First-principles data

According to HSE, an interstitial H atom complexed with an interstitial F atom in monoclinic ZrO2 (P2_1/c, #14) (remark: F_i–H_i can rearrange into a lower defect; the host may rearrange around F_i(0); F_i can rearrange into a lower defect) has a binding energy for F_i (q = 0) + H_i (q = +1) → (F_i–H_i) (q = +1) (positive means attraction) of 0.28 eV.

According to PBE0, La at the Hf position complexed with F at the O position in monoclinic HfO2 has a binding energy for F_O (q = +1) + La_Hf (q = 0) → (F_O–La_Hf) (q = +1) (positive means attraction) of 0.32 eV, a binding energy for F_O (q = +1) + La_Hf (q = -1) → (F_O–La_Hf) (q = 0) (positive means attraction) of 0.54 eV and a binding energy for F_O (q = -1) + La_Hf (q = -1) → (F_O–La_Hf) (q = -2) (positive means attraction) of 0.60 eV.

At the r²SCAN level, Zr at the Al position complexed with Ga at the Al position in wurtzite AlN shows a binding energy for Ga_Al (q = 0) + Zr_Al (q = +1) → (Ga_Al–Zr_Al) (q = +1) (positive means attraction) of 0.02 eV, a binding energy for Ga_Al (q = 0) + Zr_Al (q = 0) → (Ga_Al–Zr_Al) (q = 0) (positive means attraction) of 0.00 eV and a binding energy for Ga_Al (q = 0) + Zr_Al (q = -1) → (Ga_Al–Zr_Al) (q = -1) (positive means attraction) of 0.02 eV.

According to HSE, the vacancy complexed with a substitutional In atom in diamond-cubic Ge (Fd-3m, #227) has a binding energy for In_Ge (q = -1) + Va_Ge (q = 0) + h⁺ → (In_Ge–Va_Ge) (q = 0) (positive means attraction) of 1.61 eV, a binding energy for In_Ge (q = -1) + Va_Ge (q = 0) → (In_Ge–Va_Ge) (q = -1) (positive means attraction) of 1.48 eV, a binding energy for In_Ge (q = -1) + Va_Ge (q = -1) → (In_Ge–Va_Ge) (q = -2) (positive means attraction) of 1.27 eV and a binding energy for In_Ge (q = -1) + Va_Ge (q = -2) → (In_Ge–Va_Ge) (q = -3) (positive means attraction) of 1.03 eV.

At the HSE level, an interstitial Li atom complexed with Ga at the Si position in alpha-quartz SiO2 (remark: Ga_Si–Li_i(-2) can rearrange into a lower defect; the host may rearrange around Ga_Si–Li_i(-2); some electrons of Ga_Si–Li_i(-2) may be the host's own; Ga_Si–Li_i can rearrange into a lower defect; the host may rearrange around Li_i(-1)) shows a binding energy for E_F at the CBM (positive means attraction) of 0.07 eV.

At the r²SCAN level, an interstitial H atom complexed with Na at the Cd position in zincblende CdTe (F-43m, #216) shows a binding energy for Na_Cd (q = -1) + H_i (q = +1) → (Na_Cd–H_i) (q = 0) (positive means attraction) of 0.61 eV.

At the PBE0 level, a vacant Be site complexed with Li at the Be position in wurtzite BeO (remark: Li_Be–v_Be can rearrange into a lower defect) shows a binding energy for Li_Be (q = -1) + Va_Be (q = +1) → (Li_Be–Va_Be) (q = 0) (positive means attraction) of 0.76 eV, a binding energy for Li_Be (q = -1) + Va_Be (q = 0) → (Li_Be–Va_Be) (q = -1) (positive means attraction) of 0.39 eV, a binding energy for Li_Be (q = -1) + Va_Be (q = -1) → (Li_Be–Va_Be) (q = -2) (positive means attraction) of -0.22 eV and a binding energy for Li_Be (q = -1) + Va_Be (q = -2) → (Li_Be–Va_Be) (q = -3) (positive means attraction) of -1.18 eV.

According to HSE, a substitutional Pt atom complexed with a substitutional C atom in c-Si has a binding energy for C_Si (q = 0) + Pt_Si (q = 0) → (C_Si–Pt_Si) (q = 0) (positive means attraction) of 0.70 eV and a binding energy for C_Si (q = 0) + Pt_Si (q = -1) → (C_Si–Pt_Si) (q = -1) (positive means attraction) of 0.59 eV.